First-principles data

Within PW91, MgZnSc4O8 (magnesium zinc scandium oxide) (space group F-43m) is found to have a unit cell volume of 684.1 Å³, a number of formula units Z of 4 and a volume per atom of 12.22 Å³.